[r2SCAN+rVV10] CrN(100) on a KN3(112) substrate: interfacial work of separation = 0.637 J/m^2, shortest interatomic distance across the interface = 2.16 Å, interface dipole potential = 1.38 eV
[r2SCAN+rVV10] hexagonal GaN(10-10) on an AlInN2(010) [wurtzite (10-10)] substrate: interfacial work of separation = 3.75 J/m^2, shortest interatomic distance across the interface = 1.96 Å, interface dipole potential = 0.524 eV
[r2SCAN+rVV10] YF3(010) on a BaBiO3(010) substrate: interfacial work of separation = 1.06 J/m^2, shortest interatomic distance across the interface = 2.20 Å, interface dipole potential = 1.14 eV
[r2SCAN+rVV10] Pt2Si(112) on an YB2(11-20) substrate: interfacial work of separation = 3.58 J/m^2, shortest interatomic distance across the interface = 2.17 Å, V_CPD = 2.31 eV
[r2SCAN+rVV10] MgO(110) with a Co(0001) overlayer (remark: this method failed a lab check: a work of adhesion's change between two substrates): interfacial work of separation = 1.86 J/m^2, work of adhesion Wad (at most 2γ_metal) = 1.86 J/m^2, contact angle = 106 degrees
[r2SCAN+rVV10] Pbam Ru5Si3(100) on R-3c AlF3(0001) (remark: this method failed a lab check: work of separation): interfacial work of separation = 0.801 J/m^2
[r2SCAN+rVV10] Fm-3m InTe(111) on P63/mmc SrAgP(0001) (remark: this method failed a lab check: work of separation): interfacial work of separation = 1.09 J/m^2
[r2SCAN+rVV10] TiSi2(001) [Cmcm] on a BaAl2Te4(100) substrate (remark: this method failed a lab check: work of separation): interfacial work of separation = 0.398 J/m^2
[r2SCAN+rVV10] NiGe(210) with a CuAu(101) overlayer: interfacial work of separation = 2.40 J/m^2, work of adhesion Wad (at most 2γ_metal) = 2.40 J/m^2, contact angle = 45 degrees, interface spacing = 1.62 Å
[r2SCAN+rVV10] La2Si2O7(001) on a CaSnF6(01-12) substrate: interfacial work of separation = 1.18 J/m^2, shortest interatomic distance across the interface = 1.97 Å, interface dipole potential = -0.62 eV
[r2SCAN+rVV10] Fm-3m KI(100) on P-3m1 CaZn2As2(0001): interfacial work of separation = 0.321 J/m^2, shortest interatomic distance across the interface = 2.90 Å, interface dipole potential = -0.987 eV
[r2SCAN+rVV10] YZn(100) on a BaS(100) substrate (remark: this method failed a lab check: work of separation): interfacial work of separation = 0.918 J/m^2
[r2SCAN+rVV10] CuSe2(101) on a CoSi2(110) substrate, coincidence cell 3: interfacial work of separation = 1.67 J/m^2, shortest interatomic distance across the interface = 2.28 Å, V_CPD = 0.266 eV
[r2SCAN+rVV10] I4/mmm TiAl3(112) on Fm-3m Au(110), fit 4: interfacial work of separation = 2.79 J/m^2, shortest interatomic distance across the interface = 2.39 Å, V_CPD = -0.773 eV
[r2SCAN+rVV10] hexagonal NbN(10-10) on a MgO(100) substrate (remark: this method failed a lab check: work of separation): interfacial work of separation = 2.20 J/m^2
[r2SCAN+rVV10] Pm-3m BaSnO3(100) on C2/m Al2O3(100): interfacial work of separation = 2.07 J/m^2, shortest interatomic distance across the interface = 1.93 Å, interface dipole potential = -0.751 eV
[r2SCAN+rVV10] Au(001) on HfO2(−111) (baddeleyite structure) (remark: this method failed a lab check: a work of adhesion's change between two substrates): interfacial work of separation = 0.85 J/m^2, work of adhesion Wad (at most 2γ_metal) = 0.85 J/m^2, contact angle = 113 degrees
[r2SCAN+rVV10] Fm-3m PbSe(110) on I41/amd ScVO4(100): interfacial work of separation = 0.653 J/m^2, shortest interatomic distance across the interface = 2.40 Å, interface dipole potential = -0.503 eV
[r2SCAN+rVV10] LaCuOS(101) on a rhombohedral Al2O3(0001) substrate: interfacial work of separation = 1.66 J/m^2, shortest interatomic distance across the interface = 1.76 Å, interface dipole potential = -0.57 eV
[r2SCAN+rVV10] Im-3m Nb(110) on P4/mmm PdHg(101): interfacial work of separation = 3.49 J/m^2, shortest interatomic distance across the interface = 2.66 Å, V_CPD = 0.05 eV
[r2SCAN+rVV10] LiF(100) on an InGaAs2(001) [zincblende (100)] substrate, coincidence cell 3: interfacial work of separation = 0.338 J/m^2, shortest interatomic distance across the interface = 2.23 Å, interface dipole potential = -1.35 eV
[r2SCAN+rVV10] P-4m2 AlInP2(001) [zincblende (100)] on I4/mmm K2MgH4(001): interfacial work of separation = 0.65 J/m^2, shortest interatomic distance across the interface = 2.03 Å, interface dipole potential = 2.36 eV
[r2SCAN+rVV10] ZrRu(110) on a SrWO4(001) substrate (remark: this method failed a lab check: work of separation): interfacial work of separation = 1.44 J/m^2
[r2SCAN+rVV10] MoO3(100) on a ZnSnP2(110) substrate: interfacial work of separation = 0.42 J/m^2, shortest interatomic distance across the interface = 1.65 Å, interface dipole potential = 1.04 eV